DFT results

[DFT-HSE06] cubic Pa1 Rb1 S3 in Pm-3m: volume of the unit cell = 143.4 Å³, number of formula units Z = 1
[DFT-HSE06] orthorhombic La1 Ni1 O3 in Imma: unit-cell volume = 220.0 Å³, number of atoms in the cell = 20
[PBE+D3(BJ)] trigonal Ga1 In3 S4 in P3m1: volume of the unit cell = 199.3 Å³, number of formula units Z = 1
[DFT-PBEsol] orthorhombic Cl1 O3 Se1 Tm1 in Pnma: volume of the conventional unit cell (Z = 4) = 426.4 Å³, volume per atom = 17.77 Å³
[DFT-PBEsol] tetragonal H5 Ir1 Sr2 in I4mm: unit cell volume = 215.7 Å³, number of formula units Z = 2
[DFT-PBEsol] tetragonal B1 Li2 N2 Na1 in I4/mmm: volume of the unit cell (Z = 2) = 124.7 Å³
[DFT-HSE06] orthorhombic Ca3 Cd1 O4 in Pmmn: conventional cell volume (Z = 2) = 257.3 Å³, volume per atom = 16.08 Å³
[DFT-HSE06] triclinic Al2 K2 S1 Se3 in P1: volume of the unit cell = 241.7 Å³, number of formula units Z = 1
[HISS] cubic Ni5 Sc1 in F-43m: unit-cell volume (Z = 4) = 287.5 Å³, volume per atom = 11.98 Å³
[MACE-MPA-0 (machine-learned potential)] monoclinic Bi2 Cd3 Mg1 Sb2 Sr2 in Cm: volume of the unit cell = 641.5 Å³, number of formula units Z = 2
[r2SCAN+U] orthorhombic Ca1 Fe1 O4 Sc1 in Pnma: cell volume V (Z = 4) = 374.1 Å³
[DFT-PBE] ilmenite-type ZnSnO3 in R-3: conventional cell volume (hexagonal axes, Z = 6) = 363.1 Å³, volume per atom = 12.10 Å³
[DFT (LDA)] NaAl2S3I in Cm: unit cell volume (Z = 2) = 349.8 Å³
[HSE06+D3] monoclinic Mg1 O3 Si1 in P21/m: unit cell volume (Z = 2) = 112.3 Å³
[DFT-r2SCAN] monoclinic Ag2 S1 Se3 Sn1 Zn1 in Cm: volume of the conventional unit cell = 406.4 Å³, number of formula units Z = 2
[DFT-r2SCAN] RbAgIn2Br8 in P-1: unit cell volume = 379.5 Å³, number of formula units Z = 1
[r2SCAN+D3(BJ)] trigonal Se2 Si1 in P-3m1: unit cell volume = 64.47 Å³, number of atoms in the cell = 3
[PET-MAD-S 1.6 (machine-learned potential)] hexagonal La2O3 in P-3m1: unit cell volume = 81.52 Å³, number of formula units Z = 1
[r2SCAN+rVV10] monoclinic C14H21NO in P21: cell volume = 575.7 Å³, number of formula units Z = 2
[optB86b-vdW] hexagonal Ge1 Pd1 Ta1 in P63mc: volume of the conventional unit cell (6 atoms) = 95.98 Å³
[DFT-r2SCAN] orthorhombic Ba1 Cu3 O4 in Cmmm: conventional cell volume = 239.3 Å³, number of atoms in the cell = 16, volume per atom = 14.96 Å³
[DFT (LDA)] In2Ge in Fm-3m: conventional cell volume = 298.9 Å³, number of atoms in the cell = 12, volume per atom = 24.91 Å³
[DFT-r2SCAN] rhombohedral Ge2 Pb1 Si2 in R3m: unit cell volume (hexagonal axes, Z = 6) = 745.6 Å³, volume per atom = 24.85 Å³
[r2SCAN+rVV10] monoclinic Ca1 Cd1 Cl5 In1 in C2/c: unit cell volume = 942.4 Å³, number of atoms in the cell = 32